Q: What does r2SCAN+rVV10 give for trigonal MgSb$_2$O$_6$ (space group P$\bar{3}$1m, no. 162)?
A: The compression modulus is 134 GPa.